crystal, symmetry, system, theory, phonon-limited in-plane resistivity ρab at 300 K [uOhm cm], 300 K lattice-scattering resistivity along c [uOhm cm], electron-phonon coupling parameter, electron MFP at 300 K [nm]
AlZrC₂, #166, on the lattice of HfZrC2, PBEsol, 28.27, 44.92, 0.877, 3.116